First-principles data

C2H7N3O2 in P-1 by HSE06+D3 -> calculated band gap 5.19 eV
InAs3O9 in Cc by DFT (r2SCAN) -> ρ_calc 4.20 g/cc, decomposition energy (negative if stable) 22 meV/atom, cohesion energy 4.18 eV per atom
BaLaFeRuO6 in I-4 by DFT (r2SCAN) -> average DOS within approximately ±0.4 eV of the Fermi level 0.224 states/eV per atom, spin polarization around the Fermi energy -99.44 %, largest single-site spin moment (m_max) 3.928 μB
K3NdSm2O6 in C2/m by DFT (r2SCAN) -> volume per atom 17.3 Å3/atom
B3N2P in C222, under an applied pressure of 6 GPa by DFT (PBEsol) (remark: without LO-TO splitting) -> top zone-centre optical mode 1107 1/cm
Ca2C3 in C2/m by the RPA on formation and cohesion (on r2SCAN's orbitals) -> E_f (RPA) -0.24 eV per atom, RPA cohesive energy 5.13 eV per atom
Mo6CuZn3N2 in R32, neutral N vacancy defect (Vac(N)) by DFT (r2SCAN) -> change in total cell magnetization due to one vacancy 0.00 μB
NbVRh6 in P4/mmm by DFT (r2SCAN) -> interband imaginary permittivity ε″ at 3 eV 29, interband imaginary permittivity ε″ at 5 eV 6.6
RbInP2Se7 in C2 by r2SCAN+rVV10 -> E_hull 30 meV/atom, cohesion energy 3.16 eV per atom, ρ_calc 4.19 g/cc
ZrCu5 on a diamond (111) substrate by r2SCAN with HSE06 band edges (remark: this method failed its lab check) -> electron Schottky barrier 4.13 eV, hole Schottky barrier 1.17 eV
LiCaPb in P-6m2 by DFT (r2SCAN) -> elastic shear modulus 27 GPa, modulus of elasticity in tension 63 GPa
Ba3Cu2RuO9 in P-3m1 by DFT (r2SCAN) -> J_s 0.11 T, DOS spin polarization at E_F 86 %
Ca2ZnSnO5 in Cmc21, at 300 K by DFT (r2SCAN) -> frequency below which phonons contribute 50% of κ_L in 100 nm grains 107 1/cm, frequency below which phonons contribute 90% of κ_L in 100 nm grains 258 1/cm
Ti2Rh2ZnGa in C2/m by MACE-MPA-0 (machine-learned potential) -> E_form -0.65 eV per atom
PtCoNi2Si8 in R-3m, under an applied pressure of 6 GPa by BEEF-vdW -> volume per atom 13.5 Å3/atom
Cu2HgSnTe3S in Cm by r2SCAN + spin-orbit coupling (remark: The undoped crystal's own electrons and holes change the coefficient by 10 μV/K or more up to 10²⁰ per cm³ at 300 K, up to 10²⁰ at 600 K and up to 10²⁰ at 900 K, and the second set's often at heavier doping and lower temperature too. Those values, of which some even have their sign reversed, hang on the overlap, and on giving electrons and holes the same relaxation time. r2SCAN can close a real gap. HSE06 gives these bands a gap of 0.25 eV) -> thermoelectric power of the undoped crystal at room temperature 4 uV/K, thermoelectric power of the undoped crystal at 600 K -11 uV/K, thermoelectric power of the undoped crystal at 900 K -23 uV/K